Fe4Pt5 [I4/mmm, No. 139] was studied in GGA-PBEsol, where its volume of the unit cell (Z = 2) equals 245.6 Å³ and its volume per atom equals 13.65 Å³.